Computed values

With DFT (r2SCAN), we obtain for CoNi2Cu [P4/mmm] a unit-cell volume of 43.05 Å³ and a number of formula units Z of 1.